crystal	space group	method	remark	result
Ta₆₃YN₆₄	Fm3̄m, No. 225	DFT (PBEsol)	-	magnetic moment 0.00 μB per formula unit
V₂WHf₂Se₁₀	P3̄m1, No. 164	r2SCAN+rVV10	another spin order may be lower	net moment 2.16 μB/formula unit
Ni₆FeMn	P4/mmm, No. 123	DFT-LDA	-	total magnetic moment 9.42 μB per formula unit
HgRh₂Mn	P2₁/m, No. 11	r2SCAN meta-GGA	-	net magnetic moment 0.00 μB per formula unit
In₃Pd₂Ti₃	Immm, No. 71	r2SCAN meta-GGA	-	total magnetic moment 0.00 μB per formula unit
ZnMgS₂	P3m1, No. 156	DFT (PBE)	-	total magnetic moment 0.00 μB per formula unit
Ni₄Pt₂Mn	P1̄, No. 2	DFT (PBEsol)	another spin order may be lower	net moment m per formula unit 6.48 Bohr magnetons
Y5Sn3C	P63/mcm	r2SCAN meta-GGA	-	magnetic moment 0.52 μB/formula unit
GaInAs₂	Pmc2₁, No. 26	r2SCAN meta-GGA	-	net moment per formula unit 0.00 μB
Dy3Pt5Ga6	Immm	r2SCAN meta-GGA	4f moments left out	magnetic moment 0.00 μB per formula unit
CrMoO₁₁P₂	P2₁/m, No. 11	r2SCAN+rVV10	-	net moment m per formula unit 0.00 Bohr magnetons
Ni₃Au	Pm3̄m, No. 221	MS-B86bl	another spin order may be lower	net moment m per formula unit 2.13 Bohr magnetons